First-principles data

formula; space group; system; method; remark; result; observed
stannite Cu2CdGeTe4; -; neutral Cu vacancy, Cu-rich chemical potentials; r2SCAN+rVV10; -; unrelaxed formation energy E_f 0.37 eV; -
rhombohedral As2TeSe2; R3m, no. 160; n-type carriers; r2SCAN+SOC; The undoped crystal's own electrons and holes change the coefficient by 10 μV/K or more up to 10¹⁸ per cm³ at 600 K and up to 10¹⁹ at 900 K, and the second set's often at heavier doping and lower temperature too. Those values hang on the gap, and on giving electrons and holes the same relaxation time. r2SCAN usually makes a gap too narrow. HSE06 gives these bands a gap of 0.69 eV; "maximum PF/τ at 300 K 17 ×10¹⁰ W/(m K² s); maximum PF/τ at 600 K 55 ×10¹⁰ W/(m K² s); maximum PF/τ at 900 K 100 ×10¹⁰ W/(m K² s)"; -
tetragonal Co3GaAl2; P4/mmm, no. 123; -; r2SCAN; -; "average Bader volume of Co 15.8 Å3; average Bader volume of Ga 11.5 Å3; average Bader volume of Al 5.0 Å3"; -
hexagonal Nb4GaC2P; P-6m2, no. 187; neutral C vacancy, C-rich chemical potentials; r2SCAN; -; "unrelaxed formation energy E_f 1.96 eV; change in total magnetic moment 0.0 μ_B"; -
NaLuPo2; R-3m; -; r2SCAN shifted to the HSE06 gap+SOC; -; "n(0) 3.03; clamped-ion dielectric permittivity ε(∞) 9.21; index of refraction n for 589 nm light 3.99; long-wavelength Δn 0.322; refractive-index anisotropy at 589 nm 0.718; E_onset (direct absorption, α = 1/μm) 1.41 eV"; -
cubic Laves phase ZrCo2; -; -; PBEsol+DMFT; -; "largest persistent d-electron local moment in the paramagnet 0.232 μ_B; maximum instantaneous local moment of a d shell 1.478 μ_B; quasiparticle mass enhancement 1/Z 1.411"; -
cubic LiSr4B3N6; Im-3m, no. 229; -; HSE06; -; "clamped-ion dielectric permittivity ε(∞) 3.77; refractive index (RI) 1.94; optical anisotropy Δn 0.000; normal-incidence reflectance below the band gap 0.102; α_e 23.6 Å³ per formula unit"; -
cubic nickel triphosphide; Im-3, no. 204; -; r2SCAN; -; "second-order elastic constant C11 251 GPa; second-order elastic constant C12 65.5 GPa; second-order elastic constant C44 78.2 GPa"; -
rhombohedral Ti2RhN; R-3m, no. 166; -; r2SCAN; -; electrical resistivity at 300 K 37.5 uOhm cm; -
orthorhombic Zr3IrAl3; Cmcm, no. 63; -; r2SCAN; -; "C_abs/V of a small sphere in water (400–700 nm) 16 μm²/μm³; C_abs/V of a small sphere in water (700–1350 nm) 5.4 μm²/μm³"; -
rhombohedral Ca3Ni7B2; R-3m, no. 166; n-type carriers; r2SCAN+SOC; The undoped crystal's own electrons and holes change the coefficient by 10 μV/K or more up to 10²¹ per cm³ at 300 K, up to 10²¹ at 600 K and up to 10²¹ at 900 K, and the second set's often at heavier doping and lower temperature too. Those values hang on the overlap, and on giving electrons and holes the same relaxation time. r2SCAN can close a real gap. HSE06 gives these bands no gap; "S at carrier concentration 1e+18 cm⁻³ and T = 600 K -24 μV K⁻¹; S at carrier concentration 1e+19 cm⁻³ and T = 600 K -24 μV K⁻¹; S at carrier concentration 1e+20 cm⁻³ and T = 600 K -26 μV K⁻¹; S at carrier concentration 1e+21 cm⁻³ and T = 600 K -32 μV K⁻¹"; -
cubic MnAu2Zn; Fm-3m, no. 225; -; r2SCAN; metallic, and in good metals electrons carry most of the heat; "B/G 5.08; v_l 3.46 km s⁻¹; v_t 1.37 km s⁻¹; Debye-averaged speed of sound 1.55 km s⁻¹; Θ_D 183 K; minimal lattice thermal conductivity (k_min) 0.54 W/m-K"; -
BiSb3Te6; R-3m; V on Sb's site; r2SCAN+rVV10 with HSE06 band edges; -; "E(1-/0) - E_VBM 0.01 eV; E_CBM - E(1-/0) 0.52 eV"; -
scheelite-type silver pertechnetate; I4_1/a, no. 88; mobile holes (h⁺); HSE06+SOC; -; "maximum PF/τ at 300 K 25 ×10¹⁰ W/(m K² s); maximum PF/τ at 600 K 26 ×10¹⁰ W/(m K² s); maximum PF/τ at 900 K 26 ×10¹⁰ W/(m K² s)"; -
Co2Cu2Ni3; R3m; -; EAM (force field); -; minimum optical phonon frequency ω_min at the Γ point (imaginary modes negative) 56.20 1/cm; -
monoclinic Ag2HgGeTe2Se2; C2, no. 5; -; an optimally tuned hybrid (PBE-based); -; "tuned short-range Hartree–Fock exchange fraction 27.4 %; position variance ⟨r²⟩ − ⟨r⟩² of the tuning Wannier function 3.51 Å²"; -
Pd5AuIn6; Cmmm; -; r2SCAN; -; "imaginary part of the interband dielectric function at 0.5 eV 35; imaginary part of the interband dielectric function at 0.75 eV 13; imaginary part of the interband dielectric function at 1 eV 8.3; imaginary part of the interband dielectric function at 1.25 eV 7.9; imaginary part of the interband dielectric function at 1.5 eV 8.7; imaginary part of the interband dielectric function at 2 eV 12"; -
RhPt3; P4/mmm; -; r2SCAN; -; "C_abs/V of a small sphere in water (400–700 nm) 9.8 μm²/μm³; C_abs/V of a small sphere in water (700–1350 nm) 1.9 μm²/μm³"; -
rhombohedral CaYIr3Ga; R3m, no. 160; spin-orbit: if heavy; Eliashberg theory (on r2SCAN's linear response, with PBEsol's spin-orbit correction); -; "T_c from the isotropic Eliashberg equations using r2SCAN with any SOC correction applied 7.7 K; T_c (anisotropic Eliashberg, r2SCAN, any SOC correction included) 8.2 K; λ 1.05; logarithmic average phonon frequency ω_log 10.2 meV; linear specific heat coefficient γ_el (r2SCAN, incl. any SOC correction) 26.54 mJ/(mol K²); clean-limit London penetration depth (r2SCAN, with any spin-orbit correction) 100 nm"; -
trigonal Bi4MgTe7; P-3m1, no. 164; T = 300 K; r2SCAN+rVV10; -; "κ_ph 1.4 W/m-K; monoisotopic lattice thermal conductivity 1.4 W/m-K; phonon thermal conductivity for a grain size of 100 nm 1.0 W/m-K; phonon thermal diffusivity D_ph 1.1 mm²/s; isochoric volumetric heat capacity 1.21 MJ/(m³ K); heat-capacity-weighted anharmonic phonon linewidth as a percentage of frequency 3.0"; -
monoclinic KLiSi2O5; P2_1, no. 4; -; r2SCAN; -; "refractive index with the optical electric field at polar angle 54° from the z-axis and azimuthal angle 0° from the x-axis 1.540; refractive index with the optical electric field at polar angle 36° from the z-axis and azimuthal angle 180° from the x-axis 1.550; n (E ∥ b) 1.553"; KLiSi2O5 (phase not stated): refractive index 1.536 (at 589 nm, least principal value)
stannite CuZn2InS4; I-42m, no. 121; Mg-for-Cu substitution, under the most favorable growth conditions for the defect; r2SCAN with HSE06 band edges; -; E_form (E_F at midgap) 0.22 eV; -
1L-BN/1L-In2Se3-tet; -; -; HSE06 with r2SCAN's spin-orbit shift; -; "calculated energy gap of In2Se3-tet 1.50 eV; calculated energy gap of BN 5.65 eV"; -
β-Mg2P2O7; C2/m; C on O's site, site 2c at 0 0 0.5; r2SCAN with HSE06 band edges; -; "no-phonon line energy for hole trapping by the defect in charge state -2 4.47 eV; reorganization energy for hole capture by the q = -2 defect 1.41 eV; ⟨ħω⟩ (h⁺ capture, initial q = -2) 81 meV; Huang–Rhys factor S (lower bound, hole capture, q = -2) 17.4; classical hole capture barrier (q = -2) 1.65 eV; luminescence peak if a centre of charge -2 captures a hole radiatively 3.06 eV"; -
monoclinic As2SeS2; P2_1/c, no. 14; -; HSE06; -; calculated band gap 1.79 eV; As2SeS2 (amorphous): optical gap 1.79 eV (298 K, photon energy where absorption coefficient is about 8 cm-1, optical transmission)
orthorhombic Sc2Co2Sn; Immm, no. 71; -; r2SCAN+SOC; -; m_orb(Co) for M ∥ b 0.065 μ_B; -
Cs3Bi3SnS8; R-3m; -; r2SCAN+rVV10; -; "DOS-weighted average of E − E_VBM over occupied Sn 5s states -7.63 eV; electron occupation of the 5p subshell per tin atom 2.0; electron occupation of the 3p subshell per sulfur atom 4.8; DOS-weighted average of E − E_VBM over occupied S 3p states -1.87 eV"; -
Ba2GaAl7; P-4m2; -; revTPSS; -; cell volume per atom 22.8 Å^3/atom; -
monoclinic Na2Mn(NH2)4; P2_1/c, no. 14; -; r2SCAN; -; "B/G 1.69; v_l 4.30 km s⁻¹; v_t 2.47 km s⁻¹; Debye-averaged speed of sound 2.74 km s⁻¹; Θ_D 388 K; minimal lattice thermal conductivity (k_min) 1.2 W/m-K"; -
TiV3Se8; R-3m; -; r2SCAN+rVV10; -; "Ti 3d partial density of states at the Fermi level per eV per Ti atom 0.13; V 3d partial density of states at the Fermi level per eV per V atom 0.46; Se 4p partial density of states at the Fermi level per eV per Se atom 0.13"; -
tetragonal Li2ZnSiTe4; I-42m, no. 121; -; HSE06; -; calculated minimum vertical gap between the valence and conduction bands 1.82 eV; -
tetragonal NbSiSb; P4/nmm, no. 129; mobile holes (h⁺); r2SCAN+SOC; The undoped crystal's own electrons and holes change the coefficient by 10 μV/K or more up to 10²¹ per cm³ at 300 K, up to 10²¹ at 600 K and up to 10²¹ at 900 K, and the second set's often at heavier doping and lower temperature too. Those values, of which some even have their sign reversed, hang on the overlap, and on giving electrons and holes the same relaxation time. HSE06 gives these bands no gap; "S at carrier concentration 1e+18 cm⁻³ and T = 900 K -8 μV K⁻¹; S at carrier concentration 1e+19 cm⁻³ and T = 900 K -8 μV K⁻¹; S at carrier concentration 1e+20 cm⁻³ and T = 900 K -7 μV K⁻¹; S at carrier concentration 1e+21 cm⁻³ and T = 900 K 4 μV K⁻¹"; -